Computed values

| Formula | Symmetry | Theory | Result |
|---|---|---|---|
| SrYON | Pbcm | r2SCAN | electron mass parallel to the b-axis 0.35 mₑ; a-axis electron effective mass 0.46 mₑ; electron effective mass along [001] 0.56 mₑ |
| AgCdAlF6 | P-31c | r2SCAN | m_e* in the ab plane 0.51 mₑ; electron effective mass along [001] 0.60 mₑ |
| monoclinic C12H8F2N2 | P2_1/c | r²SCAN+rVV10 | electron mass parallel to the b-axis 2.3 mₑ |
| rhombohedral Cs3NaIrO6 | R-3c | r2SCAN | m_e* in the ab plane 6.1 mₑ; electron effective mass along [001] 5.7 mₑ |
| trigonal Tl3Y(BO3)2 | P-3m1 | r2SCAN | m_e* in the ab plane 1.1 mₑ; electron effective mass along [001] 0.56 mₑ |
| rhombohedral Na2PdCl6 | R-3 | r²SCAN+rVV10 | m_e* in the ab plane 2.7 mₑ; electron effective mass along [001] 1.5 mₑ |
| orthorhombic Sr2MnS3 | Pnma | r2SCAN | electron mass parallel to the b-axis 0.59 mₑ; a-axis electron effective mass 0.88 mₑ; electron effective mass along [001] 1.1 mₑ |
| triclinic C12H14N2S6 | P-1 | r²SCAN+rVV10 | electron effective mass at 2° from the b axis 2.2 mₑ; electron effective mass m* along a direction tilted 3° from the reciprocal axis a* 25 mₑ |
| orthorhombic RbB3O5 | P2_12_12_1 | r2SCAN | electron effective mass along [001] 0.54 mₑ; a-axis electron effective mass 0.57 mₑ; electron mass parallel to the b-axis 0.62 mₑ |
| triclinic Tl2MnScO6 | P1 | r2SCAN | effective mass m_n* for electrons 7° away from [111] 0.41 mₑ; effective mass m_n* for electrons 6° away from [10−1] 0.42 mₑ; effective mass m_n* for electrons 18° away from [1−11] 0.62 mₑ |
| monoclinic Tl2(SeO3)3 | P2_1/c | r²SCAN+rVV10 | electron mass parallel to the b-axis 0.91 mₑ; electron effective mass m* along a direction tilted 17° from the reciprocal axis a* 4.0 mₑ; electron effective mass in a direction tilted 17 degrees from the c axis 4.7 mₑ |
| rhombohedral BaTa2O3(AsO4)2 | R-3m | r2SCAN | m_e* in the ab plane 0.51 mₑ |
| trigonal Ca(SCN)2·4H2O | P3_221 | r²SCAN+rVV10 | m_e* in the ab plane 0.99 mₑ; electron effective mass along [001] 0.61 mₑ |
| orthorhombic Tl2Ca4O6(CO3) | Imm2 | r2SCAN | electron mass parallel to the b-axis 0.52 mₑ; a-axis electron effective mass 0.64 mₑ; electron effective mass along [001] 0.66 mₑ |
| triclinic BeFe2Br8 | P1 | r²SCAN+U+rVV10 | electron effective mass m* along a direction tilted 9° from the reciprocal axis a* 38 mₑ |
| triclinic TlPd(SO4)2 | P-1 | r2SCAN | effective mass m_n* for electrons 14° away from [110] 11 mₑ; effective mass m_n* for electrons 29° away from [1−1−1] 25 mₑ; effective mass m_n* for electrons 20° away from [01−1] 42 mₑ |
| C27H27NO4 | P1 | r²SCAN+rVV10 | effective mass m_n* for electrons 9° away from [1−10] 3.5 mₑ; electron effective mass in a direction tilted 19 degrees from the c axis 9.5 mₑ; effective mass m_n* for electrons 23° away from [11−1] 14 mₑ |
| BaV(BO3)2 | R-3 | r²SCAN+U | m_e* in the ab plane 1.9 mₑ; electron effective mass along [001] 4.1 mₑ |
| monoclinic ZrSeS2 | P2_1/m | r²SCAN+rVV10 | electron mass parallel to the b-axis 0.36 mₑ; electron mass 6° off the a-axis 1.4 mₑ; electron effective mass along a direction 6° from the reciprocal axis c* 4.0 mₑ |
| tetragonal Sr6N2Po3 | I4/mmm | r²SCAN+rVV10 | m_e* in the ab plane 0.44 mₑ; electron effective mass along [001] 0.16 mₑ |
| trigonal AcGaNpO6 | P312 | r2SCAN | m_e* in the ab plane 6.2 mₑ; electron effective mass along [001] 13 mₑ |
| tetragonal Ba3ZnON2 | P4/mmm | r2SCAN | m_e* in the ab plane 1.0 mₑ; electron effective mass along [001] 0.32 mₑ |
| Mg2PaNpO8 | Cmmm | r2SCAN | electron mass parallel to the b-axis 22 mₑ; a-axis electron effective mass 44 mₑ |
| monoclinic Ba4LaIr3O12 | C2/m | r2SCAN | a-axis electron effective mass 1.3 mₑ; electron mass parallel to the b-axis 9.9 mₑ |
| monoclinic K3Cd2SbO6 | C2/m | r2SCAN | a-axis electron effective mass 0.32 mₑ; electron mass parallel to the b-axis 0.32 mₑ; electron effective mass perpendicular to the ab plane 0.44 mₑ |
| monoclinic C5H11N | P2_1/c | r²SCAN+rVV10 | electron effective mass in a direction tilted 7 degrees from the c axis 1.1 mₑ; electron mass parallel to the b-axis 2.1 mₑ; electron effective mass m* along a direction tilted 7° from the reciprocal axis a* 2.9 mₑ |
| C26H27NO4 | P1 | r²SCAN+rVV10 | electron effective mass in a direction tilted 12 degrees from the c axis 2.8 mₑ; electron mass 7° off the a-axis 9.0 mₑ; electron effective mass at 5° from the normal to the ac plane 24 mₑ |
| V5Se2S6 | C2/m | r2SCAN | electron effective mass along a direction 11° from the reciprocal axis c* 1.8 mₑ; electron mass parallel to the b-axis 2.7 mₑ; electron mass 11° off the a-axis 4.3 mₑ |
| monoclinic Al2Se5 | C2/m | r²SCAN+rVV10 | electron mass parallel to the b-axis 0.15 mₑ; electron effective mass in a direction tilted 16 degrees from the c axis 0.52 mₑ; electron effective mass m* along a direction tilted 16° from the reciprocal axis a* 1.6 mₑ |
| K2Tl2HgBr6 | C2/m | r²SCAN+rVV10 | effective mass of electrons in the [101] direction 0.77 mₑ; electron mass parallel to the b-axis 1.3 mₑ; effective mass m_n* for electrons 3° away from [10−1] 23 mₑ |
| orthorhombic KEuPO4 | Pnma | r2SCAN | electron mass parallel to the b-axis 0.44 mₑ; electron effective mass along [001] 0.51 mₑ; a-axis electron effective mass 0.54 mₑ |
| monoclinic C14H16B2F4N4 | P2_1/c | r²SCAN+rVV10 | electron effective mass in a direction tilted 3 degrees from the c axis 0.98 mₑ; electron mass parallel to the b-axis 12 mₑ; electron effective mass m* along a direction tilted 3° from the reciprocal axis a* 15 mₑ |